FeSi (iron monosilicide) (space group P6/mmm) / HISS (remark: doubtful) / lowest ω<sub>opt</sub>(Γ) (< 0 if imaginary): 178.6 cm^-1
AuCuHfTi (space group P4mm) / r2SCAN / bandgap calculated with spin–orbit coupling (SOC): 0.00 eV
(001)-oriented M'-type thulium tantalate surface, half a plane of O termination above O, from the bulk band edges / r2SCAN (remark: 4f levels left out) / surface ionization potential (IP): 8.05 eV
TaSi<sub>2</sub> (tantalum disilicide) (space group I4/mmm) / r2SCAN / TCR at 300 K: 0.40 % per K / electrical resistivity at 77 K: 0.94 μΩ-cm / lowest 8 nm nanowire resistivity among the three axes at 300 K: 26 μΩ-cm / electronic mean free path λ at T = 300 K weighted by contribution to the current: 14 nm / Drude relaxation time at 300 K: 15 fs / κ<sub>e</sub> (Wiedemann–Franz, 300 K): 75 W m⁻¹ K⁻¹
La3Ru2Ga9 (space group Immm) / r2SCAN / mean ε2 over 800–2500 nm (interband only, no Drude term): 42
cubic HfO<sub>2</sub>(111) with a Nb<sub>3</sub>Sn(111) overlayer / r2SCAN+rVV10 / shortest nearest-neighbour distance across the interface: 2.12 Å / interface dipole Δ: -0.0904 eV
Li<sub>2</sub>O<sub>4</sub>Rb<sub>2</sub>Si (space group P-1) / r2SCAN (remark: doubtful: two programs disagree under PBEsol) / directionally averaged hole effective mass (harmonic mean): 4.382 m_e
CdMgSeTe (space group R3m) / PBEsol (remark: doubtful) / static dielectric constant κ: 9.5
tetragonal CsCd<sub>2</sub>Zn<sub>2</sub>As<sub>3</sub> (space group P4mm, tetragonal) / HSE06 / computed band gap: 0.54 eV
CsAuSe3 (space group C2/c), at 300 K / r2SCAN+rVV10 / κ<sub>ph</sub> ∥ a: 0.82 W m⁻¹ K⁻¹ / lattice contribution to the b-axis thermal conductivity: 0.36 W m⁻¹ K⁻¹ / LTC along the c-axis: 0.62 W m⁻¹ K⁻¹
Ge<sub>6</sub>Nb<sub>2</sub>Ta (space group C222) / r2SCAN+D3(BJ) (remark: doubtful: it includes the strain energy of another functional's geometry) / formation energy per atom: -0.33 eV atom⁻¹
AcH<sub>2</sub>I<sub>3</sub> (space group C2/m) / r2SCAN+rVV10 / ΔE<sub>hull</sub>: 117 meV per atom / cohesive energy (E<sub>coh</sub>): 3.26 eV atom⁻¹ / crystal density: 4.42 g/cm^3 / ΔE<sub>f</sub> with SOC: -1.103 eV atom⁻¹
V2AgO6 (space group P-1) / PET-OMat-S (machine-learned potential) / atomic volume: 14.6 Å^3/atom
Cs2In2As2O (space group C2/m), (010) surface, 4.3 Å film / r2SCAN / surface energy γ: 0.42 J/m²
CuY<sub>2</sub>Zn<sub>2</sub> (space group Immm) / r2SCAN / nearest-neighbour bond length d(Cu–Zn): 2.51 Å / nearest-neighbour bond length d(Y–Zn): 3.07 Å
TlGaO2 (space group Ima2) / r2SCAN / ΔE<sub>hull</sub>: 0.0 meV per atom / cohesive energy (E<sub>coh</sub>): 4.22 eV atom⁻¹ / crystal density: 8.09 g/cm^3 / ΔE<sub>f</sub> with SOC: -1.532 eV atom⁻¹
Al2Te5 (space group C2/m) / r2SCAN+SOC (remark: The undoped crystal's own electrons and holes change the coefficient by 10 μV/K or more up to 10¹⁸ per cm³ at 900 K, and the second set's often at heavier doping and lower temperature too. Those values hang on the gap, and on giving electrons and holes the same relaxation time. r2SCAN usually makes a gap too narrow. HSE06 gives these bands a gap of 1.38 eV) / intrinsic Seebeck coefficient along the direction of highest electrical conductivity at 600 K: -180 uV/K / intrinsic Seebeck coefficient along the direction of highest electrical conductivity at 900 K: -177 uV/K / zero-doping Seebeck coefficient at 600 K in the second most conductive principal direction: -377 uV/K / zero-doping Seebeck coefficient at 900 K in the second most conductive principal direction: -166 uV/K / S (undoped, third-best conducting axis, 600 K): 231 uV/K / S (undoped, third-best conducting axis, 900 K): 20 uV/K
Al<sub>3</sub>InNi<sub>4</sub> (space group P4/mmm) / r2SCAN / formation energy per atom: -0.53 eV atom⁻¹
ScSe<sub>2</sub> (space group C2/m) / r2SCAN+SOC (remark: The undoped crystal's own electrons and holes change the coefficient by 10 μV/K or more up to 10¹⁸ per cm³ at 900 K, and the second set's often at heavier doping and lower temperature too. Those values hang on the gap, and on giving electrons and holes the same relaxation time. r2SCAN usually makes a gap too narrow. HSE06 gives these bands a gap of 1.90 eV) / undoped electrical conductivity over relaxation time at 900 K: 0.0038 ×10¹⁸ per Ω m s
amorphous C70H30 at 2.675 g/cm³ / r2SCAN+rVV10 (remark: a learned potential made the glass; the glass is under strong stress) / calculated pressure: 23.2 GPa
K6FeCl8 (space group Immm) / r2SCAN+U+rVV10 / V<sub>zz</sub>(Fe): 20.7 ×10²¹ V/m² / iron electric field gradient (EFG) asymmetry parameter: 0.06
BiMg2O2(PO4) (space group Cmcm) / r2SCAN shifted to the HSE06 gap+SOC / n<sub>∞</sub>: 1.85 / clamped-ion dielectric permittivity ε(∞): 3.40 / real part of the complex refractive index at 589 nm: 1.88 / long-wavelength refractive-index anisotropy: 0.085 / birefringence Δn at 589 nm: 0.099 / Abbe's number: 33
NiAs-type BiRh (space group P6<sub>3</sub>/mmc), double counting: fixed, kelvin: 600 / PBEsol+DMFT at 600 K with a fixed double counting / percentage of magnetic-ion-derived states at the poorer edge of the DMFT gap E<sub>g</sub>, reported as 0 if E<sub>g</sub> is zero or set by a wide band: 0.00 %
NaMg<sub>2</sub>(SO<sub>3</sub>)<sub>2</sub>(OH)·H<sub>2</sub>O (space group P-1) / r2SCAN+rVV10 / vibrational free energy at 50 K: 123 meV per atom / vibrational free energy at 100 K: 122 meV per atom / vibrational free energy at 200 K: 115 meV per atom / vibrational free energy at 298 K: 101 meV per atom / vibrational free energy at 600 K: 31 meV per atom / vibrational free energy at 1000 K: -112 meV per atom
Mg12PtIn3 (space group P4/mmm), Sn substituting for In (site 2 of 2), 1 in 6 / r2SCAN / electronic density of states near the Fermi level (within about 0.4 eV): 0.380 states/eV per atom
wurtzite CdSe (space group P63mc), on the r2SCAN+rVV10 structure / RPA / E<sub>coh</sub>: 2.42 eV atom⁻¹; vs experiment: cohesive energy 484 kJ/mol (heats of formation)
Co2Cd2Ge (space group P-3m1) / HSE06 / electronic density of states near the Fermi level (within about 0.2 eV): 0.496 states/eV per atom / Hill-averaged shear modulus G<sub>H</sub>: 39.62 GPa / Young's modulus (Voigt–Reuss–Hill average): 106.3 GPa / elastic tensor component C<sub>11</sub>: 183.3 GPa / elastic tensor component C<sub>12</sub>: 126.0 GPa / elastic tensor component C<sub>13</sub>: 80.24 GPa
WIrB4 (space group P-6m2) / r2SCAN / smallest boron–boron separation d<sub>min</sub>: 1.84 Å / nearest-neighbour bond length d(Ir–B): 2.19 Å / nearest-neighbour bond length d(W–B): 2.21 Å
PrFeSi (space group P4/nmm) / PBEsol / lowest ω<sub>opt</sub>(Γ) (< 0 if imaginary): 99.64 cm^-1
CdClS<sub>2</sub>Sb (space group Pnma), chlorine vacancy (V<sub>Cl</sub>) / HSE06 (remark: further charges may be stable) / trap level E<sub>t</sub> − E<sub>v</sub> (+/-): 1.86 eV / trap depth E<sub>c</sub> − E<sub>t</sub> (+/-): 0.54 eV
a-(In<sub>2</sub>O<sub>3</sub>)<sub>0.37</sub>(SnO<sub>2</sub>)<sub>0.63</sub> / r2SCAN with HSE06's shift (remark: a learned potential made the glass) / RI at 633 nm: 2.112
YIrGe (space group P-62m) / r2SCAN / L*: 70 / redness (a*): 6 / CIELAB yellow-blue coordinate b*: 1 / C*: 6